First-principles data

formula; space group; functional; result
Ga₃PdSc₃Ge₂; P6̄2m; r²SCAN; "plasma frequency 3.12 eV; rms Fermi velocity 4.12 ×10⁵ m/s; resistivity times mean free path 21.9 ×10⁻¹⁶ Ω m²; lowest plasma frequency 2.65 eV; highest plasma frequency 3.33 eV; resistivity times mean free path along best axis 20.0 ×10⁻¹⁶ Ω m²"
ZnPd₅Sc₄; P4/mmm; r²SCAN; "plasma frequency 5.22 eV; rms Fermi velocity 5.92 ×10⁵ m/s; resistivity times mean free path 11.2 ×10⁻¹⁶ Ω m²; lowest plasma frequency 4.27 eV; highest plasma frequency 5.64 eV; resistivity times mean free path along best axis 10.1 ×10⁻¹⁶ Ω m²"
ZnRh₄Nb₅; P4/mmm; r²SCAN; "plasma frequency 5.78 eV; rms Fermi velocity 5.29 ×10⁵ m/s; resistivity times mean free path 8.15 ×10⁻¹⁶ Ω m²; lowest plasma frequency 4.11 eV; highest plasma frequency 6.46 eV; resistivity times mean free path along best axis 6.55 ×10⁻¹⁶ Ω m²"
CaNbRh; P4/nmm; r²SCAN+rVV10; "plasma frequency 3.37 eV; rms Fermi velocity 4.15 ×10⁵ m/s; resistivity times mean free path 19.3 ×10⁻¹⁶ Ω m²; lowest plasma frequency 2.36 eV; highest plasma frequency 3.78 eV; resistivity times mean free path along best axis 16.6 ×10⁻¹⁶ Ω m²"
Sn₅Ba; P6/mmm; r²SCAN; "plasma frequency 6.53 eV; rms Fermi velocity 10.8 ×10⁵ m/s; resistivity times mean free path 13.2 ×10⁻¹⁶ Ω m²; lowest plasma frequency 3.20 eV; highest plasma frequency 7.68 eV; resistivity times mean free path along best axis 9.98 ×10⁻¹⁶ Ω m²"
GaPtRuFe; F4̄3m; r²SCAN; "plasma frequency 4.44 eV; rms Fermi velocity 5.40 ×10⁵ m/s; resistivity times mean free path 17.6 ×10⁻¹⁶ Ω m²; spin polarisation of current 74 %"
Bi₂Gd₂O₇; Fd3̄m; r²SCAN; "plasma frequency 1.41 eV; rms Fermi velocity 1.45 ×10⁵ m/s; resistivity times mean free path 38.6 ×10⁻¹⁶ Ω m²; spin polarisation of current -22 %"
Sn₃Rh₄La₂Sb; P4̄m2; r²SCAN; "plasma frequency 3.62 eV; rms Fermi velocity 4.52 ×10⁵ m/s; resistivity times mean free path 17.7 ×10⁻¹⁶ Ω m²; lowest plasma frequency 2.41 eV; highest plasma frequency 4.10 eV; resistivity times mean free path along best axis 13.6 ×10⁻¹⁶ Ω m²"
HfTaN; P3m1; r²SCAN; "plasma frequency 3.59 eV; rms Fermi velocity 5.88 ×10⁵ m/s; resistivity times mean free path 24.0 ×10⁻¹⁶ Ω m²; lowest plasma frequency 3.29 eV; highest plasma frequency 4.12 eV; resistivity times mean free path along best axis 19.8 ×10⁻¹⁶ Ω m²"
SrAgAu2Al; I-4m2; r²SCAN; "plasma frequency 5.52 eV; rms Fermi velocity 9.05 ×10⁵ m/s; resistivity times mean free path 15.0 ×10⁻¹⁶ Ω m²; lowest plasma frequency 4.66 eV; highest plasma frequency 5.90 eV; resistivity times mean free path along best axis 13.0 ×10⁻¹⁶ Ω m²"
V₃As₂; P4/m; r²SCAN; "plasma frequency 1.58 eV; rms Fermi velocity 1.80 ×10⁵ m/s; resistivity times mean free path 39.3 ×10⁻¹⁶ Ω m²; lowest plasma frequency 1.40 eV; highest plasma frequency 1.88 eV; resistivity times mean free path along best axis 29.4 ×10⁻¹⁶ Ω m²"
NiLaAs₂; I4̄m2; r²SCAN; "plasma frequency 3.99 eV; rms Fermi velocity 5.51 ×10⁵ m/s; resistivity times mean free path 17.3 ×10⁻¹⁶ Ω m²; lowest plasma frequency 3.96 eV; highest plasma frequency 4.05 eV; resistivity times mean free path along best axis 16.0 ×10⁻¹⁶ Ω m²"
A15 IrV₃; -; r²SCAN; "plasma frequency 3.93 eV; rms Fermi velocity 4.35 ×10⁵ m/s; resistivity times mean free path 14.1 ×10⁻¹⁶ Ω m²"
CoPtSb6; C2/m; r²SCAN+rVV10; "plasma frequency 2.52 eV; rms Fermi velocity 3.81 ×10⁵ m/s; resistivity times mean free path 33.0 ×10⁻¹⁶ Ω m²; lowest plasma frequency 2.45 eV; highest plasma frequency 2.62 eV; resistivity times mean free path along best axis 31.0 ×10⁻¹⁶ Ω m²"
In₅ZnSe₈; F4̄3m; r²SCAN+rVV10; "plasma frequency 2.87 eV; rms Fermi velocity 6.30 ×10⁵ m/s; resistivity times mean free path 38.3 ×10⁻¹⁶ Ω m²"
GaIr₂TiCa; I4̄m2; r²SCAN; "plasma frequency 3.30 eV; rms Fermi velocity 3.86 ×10⁵ m/s; resistivity times mean free path 18.7 ×10⁻¹⁶ Ω m²; lowest plasma frequency 3.16 eV; highest plasma frequency 3.36 eV; resistivity times mean free path along best axis 18.6 ×10⁻¹⁶ Ω m²"